{"formula": "Ni2Zn", "sg": "P2/m", "xc": "r2SCAN meta-GGA", "electric field gradient (EFG) V_zz at zinc nuclei [×10²¹ V/m²]": 1.45, "electric field gradient asymmetry η at the zinc nucleus": 0.99, "Zn quadrupolar coupling constant C_Q (absolute value) [MHz]": 4.28, "highest Zn NQR frequency [MHz]": 1.13}
{"formula": "C19H13N5O2", "sg": "Cc", "xc": "r²SCAN+rVV10", "C 2p orbital occupancy per atom": 2.7, "DOS-weighted average of E − E_VBM over occupied C 2p states [eV]": -4.72, "H 1s orbital occupancy per atom": 0.7, "DOS-weighted average of E − E_VBM over occupied H 1s states [eV]": -5.59, "O 2p orbital occupancy per atom": 4.7, "DOS-weighted average of E − E_VBM over occupied O 2p states [eV]": -3.46}
{"formula": "Ag₃Fe(AsO₄)₂", "sg": "C2/m, monoclinic", "xc": "r²SCAN+U", "computed E_gap [eV]": 1.29}
{"formula": "CH₂HgN₅", "sg": "P2₁/c, monoclinic", "xc": "r²SCAN+rVV10", "remark": "without LO-TO splitting", "ω_max(Γ) [cm^-1]": 3510}
{"formula": "MgC₂ (magnesium dicarbide)", "sg": "P4₂/mnm, tetragonal", "case": "+1% biaxial strain parallel to (001), zero out-of-plane strain", "xc": "r2SCAN meta-GGA", "lowest zone-center optical phonon frequency (negative if imaginary) [cm^-1]": -106.4, "orientationally averaged electronic relative permittivity ε_r,∞": 3.870, "directionally averaged long-wavelength refractive index": 1.967, "refractive index difference n_e − n_o": -0.154}
{"formula": "CsPd2Se2", "sg": "I4/mmm", "xc": "r2SCAN meta-GGA", "volumetric mass density [g cm⁻³]": 6.41, "energy relative to the most stable decomposition products [meV atom⁻¹]": 207, "cohesive energy of the solid [eV atom⁻¹]": 3.36, "total DOS at the Fermi energy [per eV per atom]": 0.98}
{"formula": "Ca₅Si₂As₆", "sg": "Pbam, orthorhombic", "xc": "r2SCAN meta-GGA", "n-type DOS effective mass [m₀]": 0.19, "conduction band effective density of states N_c at 300 K [cm^-3]": 2.1e+18, "ΔE to next CB [eV]": 0.38, "hole effective mass [m₀]": 0.48, "hole DOS effective mass [m₀]": 2.0, "effective valence band density of states (300 K) [cm^-3]": 7.1e+19}
{"formula": "VOF2", "sg": "C2", "xc": "r²SCAN+U", "second-order elastic constant C46 [GPa]": -12.4}
{"formula": "Na₂CuSiS₄", "sg": "I4̄, tetragonal", "xc": "r2SCAN meta-GGA", "electron effective mass in the ab plane [m₀]": 3.4, "electron effective mass along the c axis [m₀]": 1.6}
{"formula": "Zr5B6", "sg": "Cmmm", "xc": "r2SCAN meta-GGA", "average Bader volume per Zr atom [Å^3]": 14.1, "average Bader volume per B atom [Å^3]": 11.5}
{"formula": "Sc3Mg3Pt2", "sg": "P-62m", "xc": "r2SCAN meta-GGA", "remark": "metallic, and in good metals electrons carry most of the heat", "electron thermal conductivity k_e at 300 K (WF law) [W/m·K]": 20, "bulk/shear modulus ratio": 3.17, "v_l [km/s]": 4.43, "S-wave velocity V_S [km/s]": 2.09, "mean sound velocity v_m [km/s]": 2.35, "characteristic Debye temperature Θ [K]": 256, "minimum lattice thermal conductivity κ_min [W/m·K]": 0.64}
{"formula": "Sc₃Ir₂PdAl₃", "sg": "P6̄2m, hexagonal", "xc": "r2SCAN meta-GGA", "heat of formation [eV atom⁻¹]": -0.95}